{"formula": "La2CuSe (lanthanum copper selenide)", "sg": "Cmcm", "xc": "r2SCAN+rVV10", "occupation n_5d per La atom": 2.2, "occupied La 5d band centre relative to EF [eV]": -2.26, "occupation n_4f per La atom": 0.2, "occupied La 4f band centre relative to EF [eV]": -2.09, "occupation n_3d per Cu atom": 9.7, "occupied Cu 3d band centre relative to EF [eV]": -3.17}
{"formula": "CsU2(PO4)3", "sg": "P21/c", "xc": "r2SCAN+U", "occupation n_5p per Cs atom": 6.0, "occupied Cs 5p band center relative to the valence band maximum [eV]": -7.78, "occupation n_6d per U atom": 1.4, "occupied U 6d band center relative to the valence band maximum [eV]": -5.60, "occupation n_5f per U atom": 2.7, "occupied U 5f band center relative to the valence band maximum [eV]": -1.09}
{"formula": "Zn-In-Ga compound Zn2In2Ga3", "sg": "C2/m", "xc": "r²SCAN", "occupation n_4s per Ga atom": 1.3, "occupied Ga 4s band centre relative to EF [eV]": -5.55, "occupation n_4p per Ga atom": 2.1, "occupied Ga 4p band centre relative to EF [eV]": -4.03}
{"formula": "Rh-Ir-Al compound RhIr2Al8", "sg": "Immm", "xc": "r²SCAN", "occupation n_4d per Rh atom": 8.5, "occupied Rh 4d band centre relative to EF [eV]": -3.30, "occupation n_5d per Ir atom": 8.2, "occupied Ir 5d band centre relative to EF [eV]": -3.74, "occupation n_3p per Al atom": 2.1, "occupied Al 3p band centre relative to EF [eV]": -4.70}
{"formula": "Y6Pd2C (yttrium palladium carbide)", "sg": "P21/c", "xc": "r²SCAN", "occupation n_4d per Y atom": 1.9, "occupied Y 4d band centre relative to EF [eV]": -1.70, "occupation n_4d per Pd atom": 9.2, "occupied Pd 4d band centre relative to EF [eV]": -3.49, "occupation n_2p per C atom": 3.4, "occupied C 2p band centre relative to EF [eV]": -2.24}
{"formula": "Mg2PdSi (magnesium palladium silicide)", "sg": "P63/mmc", "xc": "r²SCAN", "occupation n_4d per Pd atom": 9.4, "occupied Pd 4d band centre relative to EF [eV]": -4.55, "occupation n_3p per Si atom": 3.7, "occupied Si 3p band centre relative to EF [eV]": -3.61}
{"formula": "Ce(IO3)3", "sg": "P21/c", "xc": "r²SCAN", "occupation n_5d per Ce atom": 1.0, "occupied Ce 5d band center relative to the valence band maximum [eV]": -5.88, "occupation n_4f per Ce atom": 1.2, "occupied Ce 4f band center relative to the valence band maximum [eV]": -0.33, "occupation n_5p per I atom": 2.1, "occupied I 5p band center relative to the valence band maximum [eV]": -7.78}
{"formula": "Co-Ni-Zn compound CoNi2Zn", "sg": "Cmmm", "xc": "r²SCAN", "occupation n_3d per Co atom": 7.7, "occupied Co 3d band centre relative to EF [eV]": -2.99, "occupation n_3d per Ni atom": 8.9, "occupied Ni 3d band centre relative to EF [eV]": -2.04, "occupation n_3d per Zn atom": 10, "occupied Zn 3d band centre relative to EF [eV]": -7.56}
{"formula": "PbGe2I6", "sg": "R-3m", "xc": "r2SCAN+rVV10", "occupation n_5p per I atom": 5.2, "occupied I 5p band center relative to the valence band maximum [eV]": -1.89}
{"formula": "Hf2VZn", "sg": "P4/mmm", "xc": "r²SCAN", "occupation n_5d per Hf atom": 3.3, "occupied Hf 5d band centre relative to EF [eV]": -1.92, "occupation n_3d per V atom": 3.8, "occupied V 3d band centre relative to EF [eV]": -1.84, "occupation n_3d per Zn atom": 9.9, "occupied Zn 3d band centre relative to EF [eV]": -7.30}
{"formula": "Ta-Mn-Ga compound Ta6MnGa2", "sg": "P-62m", "xc": "r²SCAN", "occupation n_4p per Ga atom": 2.5, "occupied Ga 4p band centre relative to EF [eV]": -3.09}
{"formula": "DyScSb (dysprosium scandium antimonide)", "sg": "P4/nmm", "xc": "r2SCAN+rVV10", "occupation n_5d per Dy atom": 2.3, "occupied Dy 5d band centre relative to EF [eV]": -1.97, "occupation n_3d per Sc atom": 1.9, "occupied Sc 3d band centre relative to EF [eV]": -1.28, "occupation n_5s per Sb atom": 1.5, "occupied Sb 5s band centre relative to EF [eV]": -9.97}